At the r2SCAN+rVV10 with HSE06 band edges level, rhombohedral MoS2 (0001) covered by tetragonal ZnF2 (101) shows a valence-band edge of ZnF2 above that of MoS2 of -3.69 eV and a conduction-band edge of ZnF2 above that of MoS2 of 1.06 eV.